Simulation summary

compound & space group & case & method & remark & result & measured \\
\hline
ordered Na0.5Li1.5O & Pn-3m & - & PBE & - & average high-frequency dielectric constant 2.988; n_∞ (orientational average) 1.729; n_e − n_o 0.000 & - \\
LiAl(CN2)2 & C222 & - & rev-vdW-DF2 & - & cell volume per atom 13 Å³ per atom & - \\
AuLi & P63/mmc & - & RPBE & without LO-TO splitting & ω_max(Γ) 333 1/cm & - \\
3C-Ag & - & - & r2SCAN & - & mean carrier speed at the Fermi energy 14.68 10⁵ m/s; direction-averaged ω_p 9.333 eV; orientation-averaged ρλ product 8.516 10⁻¹⁶ Ω m² & plasma energy = 9.1 eV (300 K, infrared Drude fit) \\
AsO3Sb & Pnma & without spin polarization & r2SCAN+rVV10 & - & enthalpy of formation -1.3 eV per atom & - \\
GaAs doped to 10^18.3 cm⁻³ with magnesium, grown at 720 °C in 10^−1 bar of hydrogen with the anion chemical potential a fraction 0.9 of the way from the anion-poor to the anion-rich limit, and subsequently annealed at 550 °C & - & - & VASP (PBEsol with hybrid band edges) & - & log10 hole carrier concentration (cm-3) 18.29; acceptor transition level relative to the VBM 0.0203 eV; decimal logarithm of the solubility in atoms per cubic centimetre 18.60; thermodynamic supersaturation -0.117 eV & - \\
Ca3In4Pd4 & I-43m & - & r2SCAN & - & magnetization M 0.0 μ_B/atom & - \\
B6K & Pm-3m & - & isotropic Eliashberg theory in PBEsol & - & T_c (isotropic Migdal–Eliashberg) 0.0 K & - \\
O5Pb2W & Cc & - & r2SCAN & - & calculated density 9.29 g/cm^3; E_coh 5.34 eV per atom & - \\
Ba8Pt3 & R-3 & - & r2SCAN & - & fraction of incident solar radiation absorbed by a flat surface 52 %; visible light transmittance of a film 200 nm thick 0.0 %; reflectivity at 633 nm 45 %; quasi-static Q_LSPR (−ε_1/ε_2) at 633 nm 0.28; polarization-dependent reflectance difference (633 nm) 12 points & - \\
IOYb & P4/nmm & U: 5, valence: 3 & r2SCAN+U, with Yb³⁺ and U = 5 eV & - & uppermost filled 4f level position calculated with r2SCAN + Hubbard U -4.9 eV; bottom of the unoccupied 4f states (r2SCAN+U) 1.3 eV & - \\
Ag2F5K2 & Pmn2_1 & - & r2SCAN & - & calculated density 4.03 g/cm^3; decomposition energy ΔE_d (compound minus competing phases) 56 meV per atom; E_coh 3.31 eV per atom; DOS at the Fermi level 0.23 per eV per atom & - \\